First-principles data

## glassy Si–O (33.3 at.% Si and 66.7 at.% O), point defect Mgᵢ, site average, EF = 0 at the VBM, chemical potential of Mg set to hcp bulk
r2SCAN results
remark: the same calculation in HSE06 failed its lab check; a learned potential made the glass
defect formation enthalpy in charge state +2: -5.70 eV
defect formation enthalpy in charge state +1: -2.36 eV
defect formation enthalpy in charge state 0: 1.68 eV

## glassy Al–N–O (42.9 at.% Al, 14.3 at.% N and 42.9 at.% O), point defect Cl_N, average over sites, Fermi level at the valence band maximum, referenced to the Cl₂ and N₂ molecules
HSE06 results
remark: this method failed its lab check in oxides; a learned potential made the glass; the carrier often lies away from the defect
defect formation enthalpy in charge state +1: 0.06 eV
defect formation enthalpy in charge state 0: 3.35 eV

## amorphous In2O3, Se on O's site, mean over sites, Fermi level at the valence band's top, against trigonal Se and O2 molecules
r2SCAN results
remark: the same calculation in HSE06 failed its lab check; a learned potential made the glass
defect formation enthalpy in charge state +2: 1.46 eV
defect formation enthalpy in charge state +1: 2.89 eV
defect formation enthalpy in charge state 0: 3.53 eV

## glassy W–O (25 at.% W and 75 at.% O), point defect Liᵢ, site-averaged, EF at the VBM, referenced to bcc Li
r2SCAN results
remark: the same calculation in HSE06 failed its lab check; a learned potential made the glass
defect formation enthalpy in charge state +1: -5.44 eV
defect formation enthalpy in charge state 0: -2.89 eV

## amorphous ZrO2, Os on Zr's site, mean over sites, Fermi level at the valence band's top, against hcp Os and ω-Zr
r2SCAN results
remark: the same calculation in HSE06 failed its lab check; a learned potential made the glass
defect formation enthalpy in charge state +2: 6.58 eV
defect formation enthalpy in charge state +1: 7.57 eV
defect formation enthalpy in charge state 0: 9.53 eV
defect formation enthalpy in charge state -1: 12.07 eV
defect formation enthalpy in charge state -2: 15.06 eV

## KH (potassium hydride), one cation vacancy plus one anion vacancy, rock-salt
RPA+ on HSE06's orbitals results
formation energy with the defects far apart and fully ionised: 1.97 eV

## glassy Si–N–O (40 at.% Si, 40 at.% N and 20 at.% O), point defect Se_N, site average, EF = 0 at the valence band edge, reference phases: Se (trigonal), N₂ molecule
r2SCAN results
remark: the same calculation in HSE06 failed its lab check in oxides; a learned potential made the glass; a lower structure may be missing
defect formation enthalpy in charge state +2: 3.01 eV
defect formation enthalpy in charge state +1: 2.60 eV
defect formation enthalpy in charge state 0: 4.90 eV
defect formation enthalpy in charge state -1: 6.70 eV

## amorphous TeO2, interstitial K, mean over sites, Fermi level at the valence band's top, against bcc K
r2SCAN results
remark: the same calculation in HSE06 failed its lab check; a learned potential made the glass
defect formation enthalpy in charge state +1: -3.40 eV
defect formation enthalpy in charge state 0: -0.98 eV

## amorphous InGaZnO4, interstitial Ni, mean over sites, Fermi level at the valence band's top, against fcc Ni
r2SCAN results
remark: the same calculation in HSE06 failed its lab check; a learned potential made the glass
defect formation enthalpy in charge state +3: -2.67 eV
defect formation enthalpy in charge state +2: -2.39 eV
defect formation enthalpy in charge state +1: -0.66 eV
defect formation enthalpy in charge state 0: 1.55 eV

## glassy Al–Hf–O (25 at.% Al, 12.5 at.% Hf and 62.5 at.% O), point defect Fᵢ, averaged over sites, EF = E_VBM, relative to F₂ molecules
HSE06 results
remark: this method failed its lab check; a learned potential made the glass
defect formation enthalpy in charge state 0: -1.08 eV
defect formation enthalpy in charge state -1: 0.02 eV

## glassy Ti–O (33.3 at.% Ti and 66.7 at.% O), point defect Cu_Ti, averaged over sites, EF = E_VBM, chemical potentials from fcc Cu and ω-phase Ti
r2SCAN results
remark: the same calculation in HSE06 failed its lab check; a learned potential made the glass
defect formation enthalpy in charge state -1: 10.17 eV
defect formation enthalpy in charge state -2: 11.26 eV
defect formation enthalpy in charge state -3: 13.82 eV

## glassy Hf–Si–O (16.7 at.% Hf, 16.7 at.% Si and 66.7 at.% O), point defect Co_Si, site-averaged, EF at VBM, μ from fcc Co and elemental Si
r2SCAN results
remark: the same calculation in HSE06 failed its lab check; a learned potential made the glass
defect formation enthalpy in charge state +1: 6.68 eV
defect formation enthalpy in charge state 0: 6.96 eV
defect formation enthalpy in charge state -1: 8.51 eV
defect formation enthalpy in charge state -2: 10.79 eV
defect formation enthalpy in charge state -3: 15.22 eV